{"compound": "Pd5Co", "space_group": "R32", "system": "-3% (0001) biaxial strain", "method": "TASK", "remark": "doubtful: the run may have ended in a false, metastable or unconverged electronic or spin state", "net magnetic moment μ [μ_B/atom]": 0.7}
{"compound": "FeMnNaS3", "space_group": "P2_1/m", "method": "r2SCAN", "net magnetic moment μ [μ_B/atom]": 0.0}